Computed values

Calculations on Sc3MgFe8 (space group R3m) with r²SCAN yield a magnetisation of 1.06 T and a spin polarisation at Fermi level of -45 %.
With r²SCAN, we obtain for Au2RuLa8 (space group C2/m) a states at the Fermi level per eV per atom of its element (La 5d) of 0.96, a states at the Fermi level per eV per atom of its element (La 4f) of 0.10, a states at the Fermi level per eV per atom of its element (Ru 4d) of 0.37 and a states at the Fermi level per eV per atom of its element (Au 5d) of 0.066.